When orthorhombic CuPbSrO₂F₂ (#63) is calculated with DFT-r2SCAN, the ΘD (elastic) is 335.2 K. When tetragonal GaAg₂Zr (#139) is calculated with DFT-PBEsol, the ΘD (elastic) is 218.7 K. When Pt2CdCu (P4/mmm) is calculated with DFT-PBEsol, the ΘD (elastic) is 268.2 K. We ran DFT-r2SCAN on orthorhombic AuRbCsP (#40) and found that its ΘD (elastic) is 113.7 K.